First-principles data

Within GGA-PBEsol, HfBa<sub>2</sub>S<sub>2</sub>Se<sub>2</sub> [No. 139] is found to have a polycrystalline shear modulus in the Voigt-Reuss-Hill approximation of 30.49 GPa, a polycrystalline Young's modulus (Hill) of 78.09 GPa, a C<sub>11</sub> of 132.2 GPa, a C<sub>12</sub> of 30.46 GPa and a C<sub>13</sub> of 26.39 GPa.
Within r2SCANh, 1T-ZrSe<sub>2</sub> [No. 164] is found to have a formation enthalpy of -1.63 eV per atom.
Ga diffusion via vacancies in ordered GaAs<sub>0.875</sub>P<sub>0.125</sub> [No. 216] (ion charge: 3, path: the easiest) was studied in r2SCAN on a learned potential's paths, where its activation energy for migration equals 2.09 eV.
Within GGA-PBEsol, In<sub>2</sub>AlSe<sub>2</sub>S<sub>2</sub> [No. 12] is found to have a lowest optical phonon frequency at Γ (imaginary shown as negative) of 51.62 cm⁻¹.
Within r²SCAN, Al<sub>4</sub>Mg<sub>2</sub>Ca<sub>3</sub> [No. 12] is found to have a V/N of 24.2 Å^3/atom.
Within r²SCAN, GaPtScSi [No. 36] is found to have a volume-normalized absorption cross section of a small nanosphere in water (400–700 nm) of 12 μm²/μm³ and a volume-normalized absorption cross section of a small nanosphere in water (700–1350 nm) of 4.1 μm²/μm³.
Within HSE, Mg<sub>3</sub>Li<sub>2</sub>Si<sub>2</sub> [No. 160] is found to have a computed direct gap E<sub>g</sub>^dir of 1.16 eV.
Within r²SCAN, ZnTa<sub>4</sub>Si [No. 124] is found to have a bulk modulus B of 213 GPa.
Within SCAN, Au<sub>2</sub>Pt [No. 139] is found to have an electronic density of states near the Fermi level (within about 0.2 eV) of 0.383 states/eV per atom and an avg. Fermi velocity v<sub>F</sub> of 8.997 10⁵ m/s.
BeNaSb [No. 194] was studied in r²SCAN, where its principal EFG component V<sub>zz</sub> at the Na site equals -0.171 ×10²¹ V/m², its Na quadrupolar asymmetry parameter η<sub>Q</sub> equals 0.00, its magnitude of the Na quadrupole coupling constant equals 0.430 MHz, its Na NQR frequency ν<sub>NQR</sub> (highest line) equals 0.215 MHz, its principal EFG component V<sub>zz</sub> at the Be site equals 0.87 ×10²¹ V/m² and its Be quadrupolar asymmetry parameter η<sub>Q</sub> equals 0.00.
Co<sub>3</sub>MnZrSc [No. 160] was studied in r²SCAN, where its interband ε<sub>2</sub> at 0.5 eV equals 62, its interband ε<sub>2</sub> at 0.75 eV equals 59, its interband ε<sub>2</sub> at 1 eV equals 40, its interband ε<sub>2</sub> at 1.25 eV equals 35, its interband ε<sub>2</sub> at 1.5 eV equals 31 and its interband ε<sub>2</sub> at 2 eV equals 28.
Hf2SnV2Se10 [P-3m1] was studied in GGA-PBEsol, where its net magnetization equals 0.15 Bohr magnetons per atom.
SnCd<sub>2</sub>GeAs<sub>4</sub> [No. 82] was studied in r2SCAN+rVV10, where its formation enthalpy equals -0.15 eV per atom.
Within r²SCAN, GaRhMg<sub>3</sub> [No. 63] is found to have a plasma energy of 4.22 eV, a root-mean-square Fermi velocity of 6.90 ×10⁵ m/s, a ρ<sub>0λ</sub> product of 20.2 ×10⁻¹⁶ Ω m², a lowest free-carrier plasma energy of 3.00 eV, a plasma frequency along the direction where it is highest of 5.17 eV and a ρλ product along the best axis of 14.8 ×10⁻¹⁶ Ω m².
Fe<sub>2</sub>NbTaB<sub>2</sub> [No. 38] was studied in r²SCAN, where its elastic constant C<sub>11</sub> equals 466 GPa, its elastic constant C<sub>12</sub> equals 166 GPa, its elastic constant C<sub>13</sub> equals 120 GPa, its elastic constant C<sub>22</sub> equals 400 GPa, its elastic constant C<sub>23</sub> equals 130 GPa and its elastic constant C<sub>33</sub> equals 408 GPa.
CuPtBa<sub>2</sub> [No. 38] was studied in MACE-MPA-0 (machine-learned potential), where its polycrystalline shear modulus in the Voigt-Reuss-Hill approximation equals 15.73 GPa, its polycrystalline Young's modulus (Hill) equals 40.21 GPa, its ν<sub>H</sub> equals 0.278, its longitudinal acoustic velocity (polycrystalline average) equals 2.696 km s⁻¹, its transverse acoustic velocity v<sub>T</sub> in polycrystalline form equals 1.495 km s⁻¹ and its θ<sub>D</sub> from the mean sound velocity equals 157.1 K.